Simulation summary

| formula | symmetry | method | result |
|---|---|---|---|
| alpha-AlLiO2 | R-3m, rhombohedral | DFT-r2SCAN | cell volume V (hexagonal axes, 12 atoms) 95.76 Å³ |
| CoMnS2 | P-4m2, tetragonal | r²SCAN+D3(BJ) | cell volume V (4 atoms) 63.69 Å³ |
| Br2ISn | C2/m, monoclinic | HSE06+D3 | cell volume V 754.6 Å³; number of atoms in the cell 16 |
| Al3Cu2Pt3 | P4mm, tetragonal | PET-OMat-S (machine-learned potential) | cell volume V 116.7 Å³; number of formula units Z 1 |
| CrEuO8P2 | C2/c, monoclinic | r²SCAN+U | cell volume V (Z = 4) 573.1 Å³ |
| GeSi | P6_3mc, hexagonal | revTPSS | cell volume V 172.0 Å³; number of formula units Z 4 |
| CuGeO2 | P4/nmm, tetragonal | rev-vdW-DF2 | cell volume V 107.4 Å³; number of atoms in the cell 8 |
| Co2GaZn2 | P4/mbm, tetragonal | PET-OMat-S (machine-learned potential) | cell volume V (10 atoms) 134.5 Å³ |